Simulation summary

When monoclinic Bi2In3Y3O14 (C2) is calculated with SevenNet-0 (machine-learned potential) (remark: doubtful: the cell and its end members may not have kept one structure), the energy of mixing from Y3BiO7 and In3BiO7 in the Cmcm structure is 7.770 meV/atom.